## LuMoO4(-111) slab [P-1]
r²SCAN results
E_surf: 0.73 J m⁻²

## Ba4Bi4Hf(211) slab [P-43n]
r²SCAN+rVV10 results
remark: may be polar
E_surf: 0.73 J m⁻²

## Cs2S5Sc4(001) slab [P-1]
r²SCAN+rVV10 results
E_surf: 0.07 J m⁻²

## double perovskite GeLa2MgO6(02-21) slab
r²SCAN results
E_surf: 1.45 J m⁻²